First-principles data

RbLaPd2H6 (C2/c) was studied in r2SCAN, where its distance to the convex hull equals 74 meV/atom, its cohesive energy equals 3.09 eV/atom and its ρ$_{calc}$ equals 4.56 g/cc.
Within r2SCAN, K$_3$Ag$_2$PdF$_9$ (P$\bar{3}$m1, no. 164) is found to have a distance to the convex hull of 18 meV/atom, a cohesive energy of 3.44 eV/atom and a ρ$_{calc}$ of 4.18 g/cc.